First-principles data

Formula, Symmetry, Method, r2SCAN Sommerfeld coefficient [mJ/(mol K²)]
cubic perovskite BaNbO₃, Pm3̄m, r²SCAN with the coupling to phonons, 3.53
RaAu2, P6/mmm, r²SCAN with the coupling to phonons, 2.28
cubic sodium strontium platinum hydride (NaSrPtH₆), F4̄3m, r²SCAN with the coupling to phonons, 3.88
Lu2RuZn, P4/mmm, r²SCAN with the coupling to phonons, 8.68
LiSn2Se3, Immm, r²SCAN with the coupling to phonons, 13.70
Th2CH3, P-3m1, r²SCAN with the coupling to phonons, 8.37
tetragonal barium gold silicide (BaAu₂Si₂), I4/mmm, r²SCAN with the coupling to phonons, 6.86
trigonal yttrium aluminum silicide (YAlSi₂), P3̄m1, r²SCAN with the coupling to phonons, 3.33
tetragonal TaGa₃ intermetallic, I4/mmm, r²SCAN with the coupling to phonons, 1.76
cubic TiReTc₂ intermetallic, Fm3̄m, r²SCAN with the coupling to phonons, 11.54
orthorhombic lanthanum rhenium silicide (LaRe₂Si₂), Imma, r²SCAN with the coupling to phonons, 4.09
ScRu2Al, Fm-3m, r²SCAN with the coupling to phonons, 15.28
orthorhombic TiBi₂ intermetallic, Fddd, r²SCAN with the coupling to phonons, 3.83
ThAl2Ge2, P-3m1, r²SCAN with the coupling to phonons, 8.44
BaZnAl3, I4mm, r²SCAN with the coupling to phonons, 5.54
L10 HgPt, -, r²SCAN with the coupling to phonons, 1.28
cubic LaDyAl₄ intermetallic, F4̄3m, r²SCAN with the coupling to phonons, 29.82
DyPd2Ga3, P6/mmm, r²SCAN with the coupling to phonons, 7.35
Li2Ca3C4, I4/mmm, r²SCAN with the coupling to phonons, 11.05
hexagonal Re₃Pd intermetallic, P6₃/mmc, r²SCAN with the coupling to phonons, 3.91
antiperovskite Ti3InC, Pm-3m, r²SCAN with the coupling to phonons, 9.39
Y2C2HCl, Cm, r²SCAN with the coupling to phonons, 7.31
hexagonal LaMgCd intermetallic, P6̄m2, r²SCAN with the coupling to phonons, 8.98
rhombohedral Ra₂CuCd intermetallic, R3m, r²SCAN with the coupling to phonons, 8.82
orthorhombic beryllium aluminum boride (Be₂AlB₄), Immm, r²SCAN with the coupling to phonons, 3.01
ErRu3C, Pm-3m, r²SCAN with the coupling to phonons, 5.98
tetragonal barium ruthenium phosphide (BaRu₂P₂), I4/mmm, r²SCAN with the coupling to phonons, 4.79
tetragonal BBaIr₂P, P4/nmm, r²SCAN with the coupling to phonons, 8.35
tetragonal thorium bismuth antimonide (ThBiSb), I4/mmm, r²SCAN with the coupling to phonons, 2.56
rhombohedral CNNb₂, R3̄m, r²SCAN with the coupling to phonons, 4.82
tetragonal sodium platinum hydride (Na₂PtH₅), P4/mmm, r²SCAN with the coupling to phonons, 1.28
trigonal scandium titanium molybdenum carbide (ScTiMo₂C₄), P3̄m1, r²SCAN with the coupling to phonons, 27.17